Simulation summary

* orthorhombic perovskite SrZrO3 in Pnma, #62: DFT-r2SCAN mean linear thermal expansion at 300 K in the full quasi-harmonic approximation by r2SCAN 8.4 10⁻⁶/K, share of the positive part of the expansion at 300 K that modes with a negative Grüneisen parameter cancel, by r2SCAN 0.00 %, lowest thermal expansion in any direction at 300 K by r2SCAN 1.2 10⁻⁶/K, highest thermal expansion in any direction at 300 K by r2SCAN 11.8 10⁻⁶/K, spread of the thermal expansion among the three axes at 300 K by r2SCAN 10.6 10⁻⁶/K, thermal expansion along the least expanding axis at 300 K by r2SCAN 1.2 10⁻⁶/K; vs experiment: linear thermal expansion coefficient = 10.9 10⁻⁶/K (perovskite)